DFT results

NaCuS (P6_3/mmc) | an optimally tuned hybrid with spin-orbit coupling | calculated band gap 1.9 eV
ThRu2 (Fd-3m) | r2SCAN+rVV10 | calculated band gap 0.0 eV [measured: band gap 0 eV (a metal, no gap)]